Calculated properties

Fe10WCr in Cm
functional: PET-OMat-S (machine-learned potential)
cell volume (24 atoms): 263.7 Å³
volume per atom: 10.99 Å³

Zr2ScN in P63/mmc
functional: MACE-MPA-0 (machine-learned potential)
cell volume (8 atoms): 148.4 Å³

RhMo3 in Pm-3n
functional: DFT (PBEsol)
unit-cell volume (Z = 2): 119.6 Å³

CoNi4La2Si3 in P-4m2
functional: r2SCAN meta-GGA
volume of the conventional unit cell (10 atoms): 160.4 Å³

Fe2Pd6CuAg in Cm
functional: DFT (PBEsol)
unit cell volume: 278.9 Å³
number of atoms in the cell: 20

SiC in P3m1
functional: rVV10
volume of the unit cell (6 atoms): 68.91 Å³

In5MoSe2 in P-3m1
functional: r²SCAN+rVV10
volume of the unit cell: 382.7 Å³
number of formula units Z: 2

AlIn3N2As2 in Cm
functional: DFT-LDA
volume of the conventional unit cell: 333.7 Å³
number of formula units Z: 2
volume per atom: 20.86 Å³

VZnLiO4 in P4122
functional: PBE+U
unit-cell volume: 294.3 Å³
number of formula units Z: 4

Ga2ReMnSi2 in Imma
functional: r2SCAN meta-GGA
conventional cell volume (Z = 4): 311.2 Å³

InS in Cmcm
functional: PET-OMat-S+D3(BJ) (machine-learned potential)
unit cell volume (Z = 8): 413.9 Å³

TaHf3C4 in Pm-3m
functional: MACE-MPA-0 (machine-learned potential)
cell volume: 97.28 Å³
number of atoms in the cell: 8
volume per atom: 12.16 Å³

AuNi2VS4 in P-42m
functional: PET-OMat-S (machine-learned potential)
volume of the conventional unit cell: 163.8 Å³
number of atoms in the cell: 8

BiPTe in Pnma
functional: r2SCAN meta-GGA
volume of the conventional unit cell: 358.3 Å³
number of formula units Z: 4

Sb in Fm-3m
functional: DFT (PBE)
volume of the conventional unit cell: 109.0 Å³
number of atoms in the cell: 4

LuTaO4 in Pbcn
functional: r²SCAN+rVV10
conventional cell volume: 306.7 Å³
number of formula units Z: 4